First-principles data

We ran PBEsol on the Fe_{Ti} defect in A15 Ti3Pt (1 out of 24) and found that its energy of substitution is 0.07 eV.
We ran r²SCAN+SOC on the Al_{In} defect (next to 2 Ir) in BaIrIn4 [Pmma] (1 out of 16) (remark: doubtful: it includes the strain energy of another functional's geometry) and found that its energy of substitution is -0.53 eV.
We ran r²SCAN+D3(BJ) on the S_{O} defect (site 1 of 3) in Y3O4Cl [Cmcm] (1 out of 16) and found that its energy of substitution is 2.84 eV.
We ran vdW-DF3-opt1 on the In_{Sn} defect (site 2 of 4) in Sn8GeSi7 [P-4] (1 out of 16) (remark: doubtful: it includes the strain energy of another functional's geometry) and found that its energy of substitution is 0.25 eV.
We ran LDA on the Lu_{Ru} defect in FeSi-type RuSi (1 out of 16) (remark: doubtful: it includes the strain energy of another functional's geometry) and found that its energy of substitution is 0.84 eV.
When the W_{Li} defect in LiZr3 [I4/mmm] (1 out of 8) is calculated with LDA (remark: doubtful: it includes the strain energy of another functional's geometry), the energy of substitution is 0.57 eV.
We ran PBEsol on the Ni_{Co} defect in Rh7Co [Fm-3m] (1 out of 4) (remark: not the ground state) and found that its energy of substitution is -0.09 eV.
We ran PET-OMat-S (machine-learned potential) on the Cd_{Ta} defect (site 1 of 2) in 4Hc-TaSe2 (1 out of 12) (remark: doubtful: it includes the strain energy of another functional's geometry) and found that its energy of substitution is 2.76 eV.
When the Nb_{La} defect in La2Cu2O5 [Pbam] (1 out of 8) is calculated with PBEsol, the energy of substitution is 2.27 eV.
We ran PBEsol on the Cl_{S} defect (next to 3 W) in a sheet of TaW2SnS8 (1 out of 32) and found that its energy of substitution is 0.19 eV.
When the Pt_{Cu} defect in YbPdCu4 [F-43m] (1 out of 16) is calculated with PBEsol, the energy of substitution is -0.87 eV.
When the Ir_{Co} defect (13-fold site) in ScTi2Co3 [P4/mmm] (1 out of 12) is calculated with MACE-MPA-0 (machine-learned potential), the energy of substitution is -1.19 eV.
When Ge substituting for Si in SrPt2CuSi2 [P-3m1] (1 in 8) is calculated with SOGGA (remark: doubtful: it includes the strain energy of another functional's geometry), the energy of substitution is 0.40 eV.
We ran PBEsol on Cu substituting for Pt in Cs2PtH4 [P42/mnm] (1 in 4) and found that its energy of substitution is 2.71 eV.
We ran rev-vdW-DF2 on the Ge_{Bi} defect in Ti6ZnBi [Pm-3] (1 out of 4) (remark: doubtful: it includes the strain energy of another functional's geometry) and found that its energy of substitution is -1.70 eV.
When the Cd_{Pb} defect (8-fold site) in Th5Pb4 [P63/mcm] (1 out of 16) is calculated with r2SCAN, the energy of substitution is 0.79 eV.
We ran PET-OMAD-S (machine-learned potential) on Cd substituting for Ag in KAgSe [P4/nmm] (1 in 8) and found that its energy of substitution is -0.10 eV.
We ran rVV10 on the As_{Sb} defect (site 2 of 3) in SbS [P-3m1] (1 out of 24) and found that its energy of substitution is 0.40 eV.
When the Fe_{Ni} defect in Ti3Ni2Si4 [C2/m] (1 out of 8) is calculated with PET-OMat-S (machine-learned potential), the energy of substitution is 0.33 eV.
When the Ca_{Sc} defect (site 1 of 2) in Sc2GaAl3N6 [P4mm] (1 out of 8) is calculated with PET-OMat-S (machine-learned potential), the energy of substitution is 3.66 eV.
When the Ru_{In} defect in InAs (1 out of 16) is calculated with SCAN+rVV10 (remark: doubtful: it includes the strain energy of another functional's geometry), the energy of substitution is 2.08 eV.
When the Cd_{In} defect (site 3 of 3) in In6NPAs4 [C2] (1 out of 24) is calculated with r2SCAN, the energy of substitution is 1.00 eV.
We ran HSE06 on Pb substituting for Li (site 1 of 2) in Li2ZnGeSe4 [Pc] (1 in 8) (remark: doubtful: it includes the strain energy of another functional's geometry) and found that its energy of substitution is 3.00 eV.
When the Li_{Ag} defect in Pt6AgIn [P4/mmm] (1 out of 4) is calculated with r2SCAN, the energy of substitution is -1.59 eV.
We ran PBEsol on the Hg_{In} defect in In [I4/mmm] (1 out of 32) and found that its energy of substitution is -0.05 eV.
When the Pd_{Pb} defect (6-fold site) in minium (Pb3O4) (1 out of 12) is calculated with HSE06 (remark: doubtful: two programs disagree under PBEsol), the energy of substitution is 1.57 eV.
When the P_{Ge} defect (next to 2 Ge and 2 Sn) in SnGe [P-4m2] (1 out of 16) is calculated with LDA (remark: doubtful), the energy of substitution is 0.27 eV.
We ran optB86b-vdW on the Pb_{Ge} defect in Zr4Co7Ge6 [Im-3m] (1 out of 12) (remark: doubtful: it includes the strain energy of another functional's geometry) and found that its energy of substitution is 2.16 eV.
When the Si_{In} defect (site 3 of 3) in In3Ga3P2Sb4 [Cm] (1 out of 9) is calculated with HSE06, the energy of substitution is 0.67 eV.
When Mg substituting for Ag (10-fold site) in LaAg9Zn3 [P-1] (1 in 18) is calculated with PET-MAD-S 1.6 (machine-learned potential), the energy of substitution is -0.34 eV.
We ran HSE06+D3(BJ) on Cl substituting for S in In4Se3S [P63mc] (1 in 6) (remark: doubtful: it includes the strain energy of another functional's geometry) and found that its energy of substitution is 1.13 eV.
We ran r2SCAN on the Mn_{Pt} defect in VPt3 [Pm-3m] (1 out of 24) (remark: doubtful: the run may have ended in a false, metastable or unconverged electronic or spin state) and found that its energy of substitution is -0.06 eV.